Simulation summary

r2SCAN+rVV10 run on RbK₂Bi (space group P6̄m2, No. 187) finished: energy above the convex hull = 22 meV per atom, cohesive energy per atom = 1.80 eV/atom, volumetric mass density = 3.36 g cm⁻³, formation energy per atom including spin-orbit coupling = -0.493 eV/atom
r2SCAN+U+rVV10 run on CsCu₂TcI₈ (space group C2/m, No. 12) finished: energy above the convex hull = 68 meV per atom, volumetric mass density = 5.21 g cm⁻³, formation energy per atom including spin-orbit coupling = -0.473 eV/atom